Computed values

cubic Pb2ZrNbO6 (Fm-3m) | DFT (PBEsol) | unit cell volume (40 atoms) 559.7 Å³
orthorhombic NaMn2AlO6 (Cmcm) | r²SCAN+rVV10 | unit cell volume 461.6 Å³ | number of atoms in the cell 40
tetragonal Ca2CrO4 (I4/mmm) | r2SCAN meta-GGA | unit cell volume (Z = 2) 162.3 Å³ | volume per atom 11.60 Å³
monoclinic CaMgTe4 (P2_1/c) | DFT (PBE) | unit cell volume 396.6 Å³ | number of atoms in the cell 12 | volume per atom 33.05 Å³
C4H6O2Se2 (P-1) | HSE06+D3 | unit cell volume 331.1 Å³ | number of atoms in the cell 28
monoclinic MnFeCo2Ni6 (P2_1/m) | r2SCAN meta-GGA | unit cell volume (20 atoms) 220.1 Å³ | volume per atom 11.01 Å³
tetragonal BeMg3Te4 (P-4m2) | DFT (PBEsol) | unit cell volume (8 atoms) 242.4 Å³ | volume per atom 30.30 Å³
hexagonal yttrium oxysulfide | r2SCAN meta-GGA | unit cell volume 82.20 Å³ | number of formula units Z 1
V3MoRu12 (Imm2) | DFT (PBEsol) | unit cell volume 428.6 Å³ | number of atoms in the cell 32 | volume per atom 13.39 Å³
RbCdCO3F (P-6m2) | BLYP | unit cell volume (Z = 1) 111.4 Å³
cubic HGaO2 (P2_13) | DFT (PBE) | unit cell volume (16 atoms) 125.2 Å³ | volume per atom 7.824 Å³
trigonal V2MnS4Se2 (P3m1) | rev-vdW-DF2 | unit cell volume 162.1 Å³ | number of atoms in the cell 9